1. wolframite-type gallium tantalate: HSEsol volume of the conventional unit cell 124.4 Å³, number of formula units Z 2
2. LuTeCl (P3m1, no. 156): r²SCAN+rVV10 volume of the conventional unit cell 91.56 Å³, number of atoms in the cell 3
3. AlScIn₂N₄ (aluminum scandium indium nitride) (R3̄m, no. 166): DFT (r2SCAN) volume of the conventional unit cell (hexagonal axes) 270.8 Å³, number of formula units Z 3
4. GeSiO₄ (P312, no. 149): DFT (r2SCAN) volume of the conventional unit cell 198.5 Å³, number of formula units Z 2
5. chloranil (C₆Cl₄O₂): r²SCAN+rVV10 volume of the conventional unit cell (24 atoms) 390.1 Å³, volume per atom 16.25 Å³
6. ZnSnO₂ (zinc tin oxide) (P4mm, no. 99): SevenNet-0+D3(BJ) (machine-learned potential) volume of the conventional unit cell (Z = 1) 60.58 Å³
7. SnBaGe₃O₉ (P6̄c2, no. 188): MACE-MPA-0 (machine-learned potential) volume of the conventional unit cell (28 atoms) 443.1 Å³
8. InCuSiS₄ (I4̄, no. 82): DFT (LDA) volume of the conventional unit cell (14 atoms) 287.1 Å³
9. Ba₂Br₅ (barium bromide) (Ibam, no. 72): DFT (PBEsol) volume of the conventional unit cell (Z = 4) 876.5 Å³, volume per atom 31.30 Å³
10. LuAP (LuAlO₃) (P2₁/m, no. 11): DFT (PBEsol) volume of the conventional unit cell 126.5 Å³, number of formula units Z 2
11. Ti₄AlSi₂N₈ (R3m, no. 160): DFT (r2SCAN) volume of the conventional unit cell (hexagonal axes) 449.1 Å³, number of atoms in the cell 45
12. Fe3Ag3O4 (R-3m): PET-OMat-S (machine-learned potential) (remark: not the ground state) volume of the conventional unit cell (hexagonal axes) 526.1 Å³, number of atoms in the cell 30
13. AlGa₂ScCa₄O₁₀ (P2₁/c, no. 14): DFT (PBEsol) volume of the conventional unit cell (Z = 2) 440.6 Å³
14. fcc gold: LAK volume of the conventional unit cell (4 atoms) 77.16 Å³, volume per atom 19.29 Å³
15. PtTe5 (P-3m1): r²SCAN+D4 volume of the conventional unit cell (Z = 1) 173.9 Å³
16. Sr₂SbF (P4/mmm, no. 123): DFT (PBE) volume of the conventional unit cell (4 atoms) 120.3 Å³, volume per atom 30.07 Å³